r²SCAN+rVV10 predicts that Mg₂CdZnSe₄ in I4̄2m has a calculated Kane parameter Ep for the transition across the lowest direct bandgap of 11.20 eV.